Compound	Symmetry	Functional	TASK-calculated energy separation between the lowest direct gap and the fundamental gap [eV]
O₅SbTa	C2/c	TASK	0.44
Sn₂H₃CPO₃Cl₂	P-1	TASK	0.09
ordered In₀.₅GaAl₀.₅O₃	C2/c	TASK	0.04
RhAsS	P213	TASK	0.34
hexagonal zinc telluride	P6₃mc	TASK	0.00
GaGeO₃	P-31m	TASK	0.00